DFT results

ordered Mg0.25Zn0.75Se (No. 156) by PBEsol -> unit cell volume 186.0 Å³, number of atoms in the cell 8